First-principles data

We ran r2SCAN+D3(BJ) on PtTiNb2S8 [P3m1] (P = 4.5 GPa) and found that its volume strain ε_V is -7.988 %.
When Mg2Ga2Se4S [P-3m1] is calculated with r2SCAN+rVV10, the in-plane (ab) electron effective mass is 0.15 mₑ and the electron effective mass along [001] is 0.29 mₑ.
We ran r2SCAN+U shifted to the HSE06 gap on SrCaMnTiO6 [P4mm] and found that its calculated onset energy in excess of the band gap E_g is 0.54 eV, its E_onset (direct absorption, α = 10/μm) is 2.86 eV, its α at 589 nm (direct transitions only) is 0.022 per μm and its limiting efficiency of a 0.5-micrometre-thick solar cell based on the direct absorption spectrum is 11.1 %.
When Ba2Y2Bi2S [I4/mmm] is calculated with r2SCAN+rVV10, the calculated electronic band gap E_g with SOC included is 0.00 eV.
When CaIrF6 [R-3] is calculated with r2SCAN, the formation enthalpy is -2.64 eV/atom.
We ran BLYP+D3 on InAl4PSb4 [I-4] (at 1 GPa) and found that its harmonic average of the effective mass of holes over crystal directions is 0.188 mₑ.
We ran r2SCAN on beryllium silicate (Be2SiO4) [R-3] and found that its net magnetic moment μ is 0.00 μ_B/atom.
When Mn22NiC6 [Fm-3m] is calculated with r2SCAN, the net magnetic moment μ is 0.00 μ_B/atom.
When CuZnP2O7 [P-1] is calculated with r2SCAN+U, the average QTAIM charge of Cu is 1.34 e, the average QTAIM charge of Zn is 1.48 e, the average QTAIM charge of P is 3.89 e and the average QTAIM charge of O is -1.52 e.
We ran r2SCAN on Ca3AlN3 [Cmcm] and found that its VB1–VB2 splitting is 0.20 eV.
When zinc-blende cobalt mononitride is calculated with r2SCAN, the maximum phonon frequency is 636 cm⁻¹, the first moment of the normalized phonon density of states is 367 cm⁻¹, the Debye characteristic temperature from the first moment of the phonon spectrum is 704 K, the width of the largest phonon bandgap is 188 cm⁻¹, the vibrational energy at 0 K is 68.3 meV atom⁻¹ and the heat capacity per unit mass at constant volume and 298 K is 0.512 J/(g K).
We ran r2SCAN+U on K2Fe2NpO6 [Cm] and found that its n(Np 5f) per atom summed over filled states is 3.6, its centroid of the occupied Np 5f PDOS (E_VBM = 0) is -2.53 eV, its n(O 2p) per atom summed over filled states is 4.9 and its centroid of the occupied O 2p PDOS (E_VBM = 0) is -3.49 eV.
We ran r2SCAN+rVV10 on MgMnTe2 [P-3m1] and found that its net magnetic moment μ is 0.00 μ_B/atom.
We ran r2SCAN+rVV10 on InAlSb2 [P-4m2] (at 300 K) and found that its κ_L is 16 W/mK, its lattice thermal conductivity κ_l in the absence of isotopic disorder is 16 W/mK, its lattice thermal conductivity κ_L for 100 nm grains is 6.2 W/mK, its lattice thermal diffusivity α_L is 13 mm²/s, its C_V is 1.23 MJ/(m³ K) and its heat-capacity-weighted relative anharmonic linewidth (% of phonon frequency) is 0.57.
When RbKAl2Si2 [P4mm] is calculated with r2SCAN, the C11 is 70.1 GPa, the C12 is 18.6 GPa, the C13 is 10.3 GPa, the C33 is 18.4 GPa, the C44 is 11.6 GPa and the C66 is 31.8 GPa.
When Pb5SeTe4 [C2/m] is calculated with GFN1-xTB (tight binding) (remark: without LO-TO splitting), the highest phonon wavenumber at q = 0 (without LO–TO splitting) is 162 cm⁻¹.